GGA-PBEsol run on GaAlInN2Sb (Cm), 1 + 1 superlattice finished: formation energy per atom = -0.38 eV per atom
GGA-PBE run on cubic perovskite strontium ferrate(IV) (Pm-3m) finished: V/N = 11.3 Å^3/atom
r²SCAN run on MoTa4C5 (I4/m) finished: net spin moment = 0.00 μB per atom
GGA-PBEsol run on B2 cobalt monoaluminide, +0.75% uniaxial strain along [110] finished: softest optical mode frequency at q = 0 (negative if unstable) = 331.8 cm^-1, electron-phonon mass enhancement parameter λ = 0.064, conduction-electron mean free path at room temperature = 62.97 nm
r2SCAN+U run on alpha-cobalt sulphate finished: calculated bandgap energy = 3.64 eV
r2SCAN+rVV10 run on Na2S (R3m) finished: formation energy per atom = -1.22 eV per atom [expt.: Na2S (Fm-3m): formation enthalpy -89.8 kcal/mol (291 K)]
GGA-PBEsol run on hexagonal tungsten monocarbide, at 2.5 GPa finished: bulk resistivity at room temperature = 10.8 μΩ·cm [expt.: WC (δ-WC, hexagonal, P-6m2) at ambient pressure: resistivity 20 μΩ cm]
SevenNet-0 (machine-learned potential) run on TiRuAl2 (F-43m) finished: softest optical mode frequency at q = 0 (negative if unstable) = -25.56 cm^-1